DFT results

When Cs2Ag2ZrTe4 [C222] is calculated with r2SCAN and r2SCAN+rVV10 (remark: signs depend on the cell's orientation), the ions' part of the Pockels coefficient (r41) is 0.15 pm/V, the ions' part of the Pockels coefficient (r52) is 0.07 pm/V and the ions' part of the Pockels coefficient (r63) is 0.59 pm/V. We ran r²SCAN on Zn3GaAlSe6 [R3] (remark: signs depend on the cell's orientation) and found that its ions' part of the Pockels coefficient (r33) is -0.32 pm/V, its ions' part of the Pockels coefficient (r51) is 0.32 pm/V, its ions' part of the Pockels coefficient (r13) is 0.19 pm/V, its ions' part of the Pockels coefficient (r22) is -0.04 pm/V, its ions' part of the Pockels coefficient (r41) is 0.12 pm/V and its ions' part of the Pockels coefficient (r11) is 0.23 pm/V.